Calculated properties

[DFT (PBEsol)] NaCNS (Pbcm): volume of the conventional unit cell (Z = 4) = 279.7 Å³
[r2SCANh] Pb2YF7 (#1): volume of the conventional unit cell = 874.8 Å³, number of atoms in the cell = 60
[DFT (r2SCAN)] SrLaIr4 (#216): volume of the conventional unit cell = 456.8 Å³, number of atoms in the cell = 24, volume per atom = 19.03 Å³
[DFT (PBEsol)] NiPd3Ti4 (#8): volume of the conventional unit cell = 233.4 Å³, number of atoms in the cell = 16
[r2SCAN+rVV10] CaZrO3 (#148): volume of the conventional unit cell (hexagonal axes) = 406.2 Å³, number of formula units Z = 6
[DFT (r2SCAN)] BaAlGe (#187): volume of the conventional unit cell (3 atoms) = 85.41 Å³, volume per atom = 28.47 Å³
[DFT (PBEsol)] HfTeCl2 (#160): volume of the conventional unit cell (hexagonal axes, 12 atoms) = 259.7 Å³
[SevenNet-0 (machine-learned potential)] W2TiHf2N5 (#44): volume of the conventional unit cell = 214.6 Å³, number of atoms in the cell = 20
[DFT (r2SCAN)] NaPS3 (R3c): volume of the conventional unit cell (hexagonal axes, Z = 6) = 777.0 Å³
[DFT (PBEsol)] BaTiAs2 (#194): volume of the conventional unit cell (Z = 2) = 190.1 Å³
[r2SCAN+rVV10] CaBi2Te4 (#62): volume of the conventional unit cell = 966.6 Å³, number of atoms in the cell = 28
[DFT (PBEsol)] TaRuCu4 (#216): volume of the conventional unit cell = 297.4 Å³, number of formula units Z = 4